First-principles data

According to r²SCAN, orthorhombic TaCoRuCu (#47) has a calculated E_gap of 0.00 eV.
According to DD-r2SCANH with spin-orbit coupling, K2Cd2O3 (P21/c) has a calculated E_gap of 2.77 eV.